DFT results

| formula | space group | method | remark | result |
|---|---|---|---|---|
| HfTaMoC3 | P3m1, #156 | PBEsol | - | volume of the unit cell 66.38 Å³; number of atoms in the cell 6 |
| CrCu3As2 | P-4m2, #115 | PET-OMat-S (machine-learned potential) | - | volume of the unit cell 86.98 Å³; number of atoms in the cell 6; volume per atom 14.50 Å³ |
| lithium perrhenate | I-4, #82 | r2SCAN+rVV10 | - | volume of the unit cell (12 atoms) 254.4 Å³ |
| ZrRu2B | Fm-3m, #225 | r²SCAN | - | volume of the unit cell 217.1 Å³; number of atoms in the cell 16 |
| La7CoPt4 | Cm, #8 | r²SCAN | - | volume of the unit cell 691.0 Å³; number of formula units Z 2; volume per atom 28.79 Å³ |
| BaPd2Zn | Pmmn, #59 | r²SCAN | - | volume of the unit cell (Z = 2) 187.8 Å³ |
| tetragonal lanthanum niobate | - | MACE-MPA-0 (machine-learned potential) | - | volume of the unit cell 348.6 Å³; number of atoms in the cell 24; volume per atom 14.53 Å³ |
| La7Co2Ag | P4/mbm | PBE | - | volume of the unit cell (20 atoms) 586.4 Å³ |
| Ca2In5Bi | Pbam, #55 | r²SCAN | - | volume of the unit cell 428.5 Å³; number of formula units Z 2; volume per atom 26.78 Å³ |
| Pd3Cu2In2 | R-3m | HSE06 | - | volume of the unit cell (hexagonal axes) 336.7 Å³; number of atoms in the cell 21 |
| ThBi | R-3m | PBEsol | - | volume of the unit cell (hexagonal axes, Z = 3) 179.4 Å³; volume per atom 29.90 Å³ |
| PdNi3GeSi3 | Pm, #6 | PBEsol | - | volume of the unit cell (8 atoms) 102.8 Å³; volume per atom 12.84 Å³ |
| Cd2HgSe3 | P3m1 | PBEsol | - | volume of the unit cell 171.1 Å³; number of formula units Z 1 |
| La2NiVO6 | P-1, #2 | r2SCAN+U | - | volume of the unit cell 119.1 Å³; number of formula units Z 1 |
| CsRbMgMnF6 | Pmmm, #47 | r²SCAN | - | volume of the unit cell (Z = 1) 147.8 Å³ |
| TiVWMo | F-43m, #216 | r²SCAN | - | volume of the unit cell 246.1 Å³; number of formula units Z 4; volume per atom 15.38 Å³ |
| CoNi3Si8 | Pm-3m, #221 | LDA | - | volume of the unit cell (Z = 1) 151.2 Å³ |
| YMnGe2 | Cmcm, #63 | r²SCAN | - | volume of the unit cell 312.3 Å³; number of atoms in the cell 16 |
| Ta4As3P | C2 | PBEsol | - | volume of the unit cell 266.7 Å³; number of formula units Z 2 |
| NaLiFeO2 | Cmc21 | PBE+U | - | volume of the unit cell 251.6 Å³; number of formula units Z 4; volume per atom 12.58 Å³ |
| Ga3AsN2 | I-4m2, #119 | MACE-MPA-0 (machine-learned potential) | doubtful: it relaxed to a cell whose proportions differ from the given one's by over 8% | volume of the unit cell 180.5 Å³; number of atoms in the cell 12; volume per atom 15.04 Å³ |
| LaInF6 | Fm-3m | r²SCAN | - | volume of the unit cell (32 atoms) 684.1 Å³; volume per atom 21.38 Å³ |
| pentacalcium trialuminate | Cmc21, #36 | r²SCAN | - | volume of the unit cell 1272 Å³; number of atoms in the cell 100; volume per atom 12.72 Å³ |
| Lu3Rh9Sn3Si2 | P-62m, #189 | r²SCAN | - | volume of the unit cell 280.7 Å³; number of atoms in the cell 17 |
| HfW2S6 | P-31m, #162 | r2SCAN+D3(BJ) | - | volume of the unit cell (Z = 1) 171.4 Å³ |
| LaTeF | P-6m2, #187 | r²SCAN | - | volume of the unit cell 72.95 Å³; number of formula units Z 1 |
| Al3Ga2N4P | Imm2, #44 | PBEsol | - | volume of the unit cell 245.3 Å³; number of formula units Z 2 |
| Ba3YRh2O9 | P-3m1, #164 | r²SCAN | - | volume of the unit cell (15 atoms) 208.4 Å³ |
| MoW2 | Cmme | PBEsol | - | volume of the unit cell (Z = 4) 186.9 Å³ |
| Ru4PtNi3 | P4/mmm, #123 | PET-OMat-S (machine-learned potential) | - | volume of the unit cell (Z = 1) 103.6 Å³ |
| La4Pb3 | R-3, #148 | PET-MAD-S 1.6 (machine-learned potential) | - | volume of the unit cell (hexagonal axes) 1435 Å³; number of atoms in the cell 42 |
| Ga3AlAs2Sb2 | R3m, #160 | MACE-MPA-0 (machine-learned potential) | - | volume of the unit cell (hexagonal axes) 642.7 Å³; number of atoms in the cell 24; volume per atom 26.78 Å³ |